| Formula | Space group | Case | Theory | Remark | Result | measured |
|---|---|---|---|---|---|---|
| Mn4Nd8Ba5O21 | I4/m | at 300 kelvin | r2SCAN+U | - | phonon thermal conductivity (κph) 1.1 W m-1 K-1; phonon thermal conductivity of the isotopically pure crystal 1.1 W m-1 K-1; κL at 100 nm grain size 1.1 W m-1 K-1; lattice thermal diffusivity αL 0.50 mm²/s; heat capacity at constant volume (Cv) 2.26 MJ/(m³ K); heat-capacity-weighted anharmonic linewidth-to-frequency ratio in percent 7.4 | - |
| TlSrO6I | P312 | - | HSE06+BSE | - | EB of the lowest-lying direct exciton 0.751 eV | - |
| Ba2ScMg2Bi4 | C2/m | - | r2SCAN+rVV10 | - | single-crystal elastic constant C46 6.5 GPa | - |
| dititanium nitride (Ti2N) | Cmcm | - | PBEsol | - | lowest zone-centre optic mode frequency (negative when imaginary) 182.9 cm⁻¹; electron-phonon coupling parameter 0.280; electronic mean free path ℓ at 300 K 8.755 nm | - |
| SrLi2Na2P2 | R-3m | - | PET-MAD-S 1.6 (machine-learned potential) | - | ΔHf -0.84 eV/atom | - |
| La5RhGa2 | Pbam | - | r2SCAN | - | electric field gradient Vzz at Rh 16.2 ×10²¹ V/m²; quadrupole asymmetry parameter for rhodium 0.47; electric field gradient Vzz at Ga 2.27 ×10²¹ V/m²; quadrupole asymmetry parameter for gallium 0.58; magnitude of e²qQ/h at the Ga site 9.37 MHz; maximum gallium nuclear quadrupole resonance (NQR) frequency 4.94 MHz | - |
| Fm-3m CaO(100) on P2/c MgWO4(11-1), fit 2 | - | - | r2SCAN+rVV10 with HSE06 band edges | - | valence-band edge of CaO above that of MgWO4 1.11 eV; conduction-band edge of CaO above that of MgWO4 1.60 eV | - |
| lutetium metaphosphate (LuP3O9) | Cc | - | r2SCAN | - | single-crystal elastic constant C44 35.2 GPa; single-crystal elastic constant C55 29.5 GPa; single-crystal elastic constant C66 41.6 GPa; single-crystal elastic constant C15 -18.0 GPa; single-crystal elastic constant C25 -3.5 GPa; single-crystal elastic constant C35 -3.5 GPa | - |
| clinoenstatite (magnesium metasilicate) | P2_1/c | antisite silicon on the magnesium sublattice, Wyckoff site 4e at 0.24, 0.01, 0.46, growth conditions giving the lowest defect formation energy | r2SCAN with HSE06 band edges | further charges may be stable | defect formation energy at mid-gap 1.79 eV | - |
| OsTm3 | Pnma | (001) surface plane, top layer Os, then Tm | r2SCAN | - | mean in-plane tensile surface stress -0.7 N/m | - |
| Ba5P2O2 | Ima2 | - | r2SCAN+rVV10 and r2SCAN | - | electron Fröhlich parameter αe 1.46; polaron binding energy E_pol (electron) 46 meV; electron polaron effective mass 0.49 m₀; mean longitudinal optical phonon energy 31 meV | - |
| SrP5 | P2_1/m | - | r2SCAN | - | absorption cross section per particle volume (C_abs/V) for a small sphere immersed in water, 400 to 700 nm 6.8 μm²/μm³; absorption cross section per particle volume (C_abs/V) for a small sphere immersed in water, 700 to 1350 nm 3.7 μm²/μm³ | - |
| SnSi4Ge | Cm | - | PET-OMat-S (machine-learned potential) | - | Γ-point frequency of the computational cell's topmost phonon branch 462.8 cm⁻¹ | - |
| GeAs2Te4 | R-3m | - | r2SCAN+rVV10 | - | convex hull distance ΔE_hull 22 meV atom⁻¹; cohesive energy 2.89 eV/atom; mass per unit volume 6.32 g/cm³; ΔEf with SOC 0.002 eV/atom | density 6.26 g/cm³ (trigonal, X-ray density) |
| V5Al3 | I-4m2 | (100) surface, 9.2 Å film | HSEsol | - | calculated band gap 0.00 eV | - |
| TaNiAu2 | P4mm | - | r2SCAN | - | calculated electronic band gap Eg with SOC included 0.00 eV | - |
| AgTlNa2Br6 | R3 | - | HSE06 | - | calculated lowest direct bandgap 1.34 eV; calculated electronic band gap Eg with SOC included 1.33 eV; calculated SOC-corrected minimum direct gap 1.33 eV | - |
| Ga3Pt4Ca2As | P-4m2 | - | r2SCAN | - | reflectance at a wavelength of 450 nm 53 %; reflectance at a wavelength of 550 nm 65 %; reflectance at a wavelength of 633 nm 70 %; reflectance at a wavelength of 650 nm 71 % | - |
| Al2CTe | I-42d | - | r2SCAN | - | effective mass of electrons 0.29 m₀ | - |
| Ga2HgMnSr | P4/mmm | - | r2SCAN | - | volume 23.1 Å³/atom | - |
| CuCeBaTeS2 | Cmcm | - | r2SCAN+rVV10 | - | effective mass of electrons along the crystallographic a axis 0.44 m₀; electron mass parallel to the c-axis 1.1 m₀; b-axis electron effective mass 1.7 m₀ | - |
| NiHgSrF6 | P-31c | - | HSE06 | - | largest unsigned sphere-projected magnetic moment among nickel sites 1.76 μB | - |
| hexagonal Al4SiC4 | - | titanium incorporated on the aluminum sublattice, on the 2b lattice site, (x, y, z) = (1/3, 2/3, 0.08) | r2SCAN with HSE06 band edges | further charges may be stable | ε(1+/0) − Ev 1.91 eV; Ec − ε(1+/0) 0.02 eV | - |
| VTaTe4 | P2/m | - | r2SCAN+rVV10 | - | magnetic moment per atom 0.00 μB per atom | - |
| MgCu2SiTe4 | I-42m | - | a thermal average over PBEsol's bands (fitted to HSE06's, with spin-orbit coupling) | - | electron conductivity effective mass (HSE06) 0.380 m₀ | - |
| V5Cr4Ga | P4/mmm | - | r2SCAN | - | Fermi-level density of states 0.72 per eV per atom | - |
| AgNa2KCl4 | Cmcm | - | HSE06 | - | calculated lowest direct bandgap 4.67 eV; calculated electronic band gap Eg with SOC included 4.62 eV | - |
| MnInMoF6 | P-31c | at 300 K | r2SCAN+U | - | κL along a in a single 100 nm grain 0.98 W m-1 K-1; lattice thermal conductivity κL of an individual 100 nm crystallite along the b axis 0.98 W m-1 K-1; κL ∥ c (within one 100 nm grain) 0.43 W m-1 K-1 | - |
| NpLiRbBr6 | P-31c | - | r2SCAN+rVV10 | - | unsigned on-site spin magnetic moment (Np, w/ SOC) 2.82 μB | - |
| ZrAlSc4N4 | P6_3/mmc | neutral nitrogen vacancy | r2SCAN+rVV10 | - | change in net spin moment caused by a single vacancy 0.00 μB | - |
| ZnCd3Se4 | P-43m | antisite selenium on the cadmium sublattice | r2SCAN+rVV10 with HSE06 band edges | further charges may be stable | number of unpaired electrons per defect of charge +2 0.00; number of unpaired electrons per defect of charge +1 1; number of unpaired electrons per defect of charge 0 0.00; number of unpaired electrons per defect of charge -2 0.00 | - |
| CdCaCs2Cl6 | Fm-3m | - | HSE06 | - | calculated lowest direct bandgap 5.62 eV; calculated electronic band gap Eg with SOC included 5.60 eV | - |